With r²SCAN+D3(BJ), we obtain for urea phase I (CH4N2O) (at 2 GPa) a lowest zone-center optical phonon frequency (negative if imaginary) of 29.05 cm⁻¹.